| Crystal | Symmetry | Method | Result |
|---|---|---|---|
| NdFeSi<sub>3</sub> | Fmm2, orthorhombic | PET-OMat-S (machine-learned potential) | unit cell volume (Z = 4) 332.6 Å³ |
| ReRu4Ir3 | P3m1 | MACE-MPA-0 (machine-learned potential) | unit cell volume 113.7 Å³; number of atoms in the cell 8 |